Simulation summary

Compound; Symmetry; System; Functional; Remark; Result
Sc3Pd2Ni; P4/mmm; -3% uniaxial strain along [110], other dimensions held; MACE-MPA-0 (machine-learned potential); -; lowest zone-center optical phonon frequency (negative if imaginary) 74.64 1/cm
triclinic Na₂CeCuF₈; P-1, no. 2; -; hybrid DFT (HSE06); -; calculated direct band gap 3.10 eV
trigonal BiI₃ (bismuth triiodide); P-31m, no. 162; -; HSE06 + SOC; -; relaxation-time-normalized electrical conductivity of the undoped crystal at 900 K 0.00048 ×10¹⁸ per Ω m s
monoclinic C₈H₂₀Cl₃NPd; C2/m, no. 12; -; r2SCAN+rVV10; -; "E_hull 72 meV atom⁻¹; atomisation energy per atom 3.96 eV/atom; density 1.73 g/cc"
orthorhombic YAlSe₃; Ama2, no. 40; -; r2SCAN and r2SCAN+rVV10; signs depend on the cell's orientation; "linear EO (Pockels) coefficient r33 3.01 pm/V; linear EO (Pockels) coefficient r23 -1.45 pm/V; linear EO (Pockels) coefficient r51 -0.88 pm/V; linear EO (Pockels) coefficient r13 -0.78 pm/V; linear EO (Pockels) coefficient r42 -0.28 pm/V"
monoclinic BaCaPtO₃; C2/m, no. 12; -; DFT (r2SCAN); -; "strongest infrared line wavenumber 473 1/cm; highest infrared intensity among the vibrational modes 1387 km/mol; IR intensity summed over all modes 4235 km/mol; max. polar LO freq. 730 1/cm"
orthorhombic lanthanum scandate; Pnma, no. 62; -; GW (G0W0@r2SCAN); -; "Z factor at the valence band edge 0.77; quasiparticle weight at the conduction band minimum 0.80"
a-Fe₀.₇Co₀.₁B₀.₂; -; -; DFT (r2SCAN); "a learned potential made the glass; this method failed its lab check"; κL(300 K) 0.97 W/mK
rhombohedral Ba₆SnNb₄O₁₈; R-3m, no. 166; Sb atom occupying a Sn lattice site (Sb_Sn), in the growth environment that most promotes this defect; r2SCAN with HSE06 band edges; -; formation energy (charge +1, Fermi level at VBM) -3.26 eV
triclinic In₂Sb₂O₅Cl₂; P-1, no. 2; -; r2SCAN+rVV10; -; "number of electrons in occupied 5s states per In atom 0.6; normalized first moment of the occupied In 5s projected density of states about the VBM -5.31 eV; number of electrons in occupied 5p states per In atom 0.7; normalized first moment of the occupied In 5p projected density of states about the VBM -3.39 eV; number of electrons in occupied 5s states per Sb atom 1.5; normalized first moment of the occupied Sb 5s projected density of states about the VBM -5.90 eV"
monoclinic K₂UO₂Br₄; C2/m, no. 12; -; r2SCAN+rVV10; -; "avg. Bader vol. (K) 22.2 Å3; avg. Bader vol. (U) 16.9 Å3; avg. Bader vol. (O) 18.8 Å3; avg. Bader vol. (Br) 38.4 Å3"
orthorhombic LaNi₃PtAl₆; Amm2, no. 38; -; DFT (r2SCAN); -; DOS near EF (about ±0.4 eV) 0.408 states/eV per atom